DFT (r2SCAN) predicts that the point defect C_i (q = 0) in Ti2WTa2C5 (R3m) (pure-element reservoirs, 40-atom supercell) has a defect formation energy of 5.22 eV.

DFT (PBEsol) gives the point defect V_Ge (q = 0) (site 1 of 7) in Sn3Si5CGe7 (Cm) (pure-element reservoirs, 48-atom supercell) a defect formation energy of 0.77 eV.

PET-OMat-S (machine-learned potential) gives the point defect Ar_i (q = 0) in SrPt3P (C2/m) (pure-element reservoirs, 30-atom supercell) a defect formation energy of 4.47 eV.

vdW-DF2 predicts that the point defect V_Pd (q = 0) (site 2 of 2) in Pd3AuTe8 (C2/m) (pure-element reservoirs, 36-atom supercell) (remark: doubtful: it includes the strain energy of another functional's geometry) has a defect formation energy of 1.13 eV.

DFT (r2SCAN) gives the point defect V_Sr (q = 0) in SrCo2Al9 (P6/mmm) (Sr-rich) a defect formation energy of 2.71 eV.

DFT (PBEsol) gives the point defect V_Ca (q = 0) in Ca2Zn7Al (P-4m2) (pure-element reservoirs, 30-atom supercell) a defect formation energy of 3.14 eV.

DFT (r2SCAN) gives the point defect V_Y (q = 0) in Y4AsSe3 (Pm-3m) (Wyckoff 1a, (x, y, z) = (0, 0, 0), Y-rich chemical potentials) a defect formation energy of 0.56 eV.

DFT (PBEsol) gives the point defect Ge_Sc (q = 0) (next to 1 As, 2 Ge and 3 Te) in Sc4GeAsTe2 (P2/m) (pure-element reservoirs, 32-atom supercell) a defect formation energy of 2.57 eV.

DFT (r2SCAN) predicts that the point defect Ga_Al (q = 0) (next to 3 P and 1 Sb) in Ga3Al2P2Sb3 (R3m) (pure-element reservoirs, 30-atom supercell) has a defect formation energy of 0.39 eV.

DFT (r2SCAN) predicts that the point defect V_In (q = 0) in In3GaO6 (R-3) (In-rich) has a defect formation energy of 8.45 eV.

DFT (r2SCAN) predicts that the point defect V_Sb (q = 0) in A15 Ta3Sb (Sb-rich) (remark: ends as Ta on Sb's site beside a vacancy of Ta) has a defect formation energy of 3.39 eV.

DFT (r2SCAN) predicts that the point defect V_Zn (q = 0) in EuZnGe (P6_3/mmc) (Zn-rich) has a defect formation energy of 1.21 eV.

DFT (r2SCAN) gives the point defect Sb_P (q = 0) in InGaPSb (I2_12_12_1) (pure-element reservoirs, 32-atom supercell) a defect formation energy of 0.59 eV.

BEEF-vdW predicts that the point defect V_O (q = 0) (site 1 of 3) in ZnO (R3m) (24-atom supercell, O-rich conditions) (remark: doubtful: it includes the strain energy of another functional's geometry) has a defect formation energy of 3.46 eV.

DFT (r2SCAN) predicts that a neutral Si vacancy in Y2Si2O7 (P21/m) (site 2e at 0.71 0.25 0.13, Si-rich) has a defect formation energy of 12.41 eV.

DFT (PBEsol) gives the point defect V_Ir (q = 0) (site 4 of 5) in Hf3TiIr12 (P4/mmm) (pure-element reservoirs, 32-atom supercell) a defect formation energy of 2.91 eV.